| crystal | space group | theory | remark | total spin moment per formula unit [μB] |
|---|---|---|---|---|
| NiMn2P3O9F3 | Cmc2_1, No. 36 | r²SCAN+rVV10 | - | 0.00 |
| ScTaIr2 | I4/mmm, No. 139 | DFT-PBE | - | 0.00 |
| TaCOF7 | Cm, No. 8 | rev-vdW-DF2 | - | 0.00 |
| PbSrRu2O6 | Fm-3m, No. 225 | DFT-PBEsol | another spin order may be lower | 3.36 |
| LiTi3N2 | P6_3/mmc, No. 194 | DFT (r2SCAN) | - | 0.00 |
| Al3Si | P4/mmm | DFT (r2SCAN) | - | 0.00 |
| La5Sn4 | Pnma, No. 62 | DFT (r2SCAN) | - | 0.81 |
| CoCuAl2 | P4mm, No. 99 | DFT-PBE | another spin order may be lower | 0.59 |
| beta-GeTe | - | DFT (r2SCAN) | - | 0.00 |
| Pd2CdPb | Fm-3m, No. 225 | r²SCAN+rVV10 | - | 0.00 |
| SrMnRuGe2 | I-4m2, No. 119 | DFT (r2SCAN) | - | 2.91 |
| CaCu3S4 | P-3m1, No. 164 | DFT (r2SCAN) | - | 0.12 |